DFT results

Calculations on Hf4AlN3 in P63/mmc with DFT (PBE) yield a conventional cell volume (16 atoms) of 219.5 Å³.
With DFT (PBEsol), we obtain for Ca<sub>3</sub>La<sub>2</sub> in C2/m, No. 12 a conventional cell volume (Z = 2) of 379.3 Å³ and a volume per atom of 37.93 Å³.